* RbIO4 (I41/a), Ba on Rb's site, in equilibrium with the phases into which the crystal would decompose: r²SCAN with HSE06 band edges (remark: further charges may be stable) charge-state +1 formation energy (E_F at the VB maximum) -2.83 eV
* Ag5Cu2F12 (C2/m): r2SCAN meta-GGA K_0 68 GPa
* Nb₁₀C₇ (C2/m): r2SCAN meta-GGA K_0 237 GPa
* ZnAu₂Pd (P4/mmm): r2SCAN meta-GGA ε′(633 nm) -11, ε″(633 nm) 23
* YScGe2O7 (C2): r2SCAN meta-GGA electron Fröhlich coupling constant 2.04, conduction-band polaron binding energy 141 meV, electron polaron effective mass 0.73 m₀, Fröhlich α (holes) 5.03, h⁺ polaron binding energy 368 meV, mean longitudinal optical phonon energy 67 meV
* Nb₂FeS₆ (Cm), ordering with Cm symmetry, 56% of pairs unlike: rVV10 cell volume per atom 18.8 Å3/atom
* Mg₂BaP₂ (Fddd): r2SCAN meta-GGA cell volume per atom 25.3 Å3/atom
* HfTl₂Si₂O₇ (P2₁/m): r2SCAN meta-GGA Si–O nearest-neighbor distance 1.62 Å, Hf–O nearest-neighbor distance 2.05 Å, Tl–O nearest-neighbor distance 2.85 Å